DFT results

DFT-r2SCAN predicts that tetragonal Na2PdH2 [I4/mmm] has a solar absorptance of an opaque sample of 61 %, a luminous transmittance T_lum for a 10 nm thin film of 60 %, a hyperbolic bandwidth of 0.17 eV and a ⟨ε2^inter⟩ (800–2500 nm) of 10.